First-principles data

Q: What does rev-vdW-DF2 give for hexagonal Sb2Te?
A: The mean surface energy of the equilibrium shape is 0.37 J/m², the share of the equilibrium shape on its main form of face is 36 %, the flatness of the equilibrium shape is 1.86, the elongation of the equilibrium shape is 1, the sphericity of the equilibrium shape is 0.87 and the formation energy of a 5 nm particle is 0.045 eV per atom.

Q: What does DFT-r2SCAN give for Y2ScPt9 (space group P4/mmm, No. 123)?
A: The unscreened plasma energy of free electrons is 4.59 eV, the least unscreened plasma energy over polarisations is 4.41 eV, the lowest plasmon is 12.59 eV, the sunlight absorbed by an opaque piece is 43 %, the daylight through a 10 nm film is 11 % and the width of hyperbolic range is 0.00 eV.

Task: estimate the DFT-HSE06 result for the β-silver metavanadate (0 1 0) surface (space group Cm, No. 8) (outermost layer AgVO3, subsurface AgVO3, from the bulk band edges).
Answer: surface ionization energy 7.41 eV

Q: What does DFT-r2SCAN give for Y2AgAu (space group P4/mmm, No. 123)?
A: The states at the Fermi level is 0.56 per eV per atom.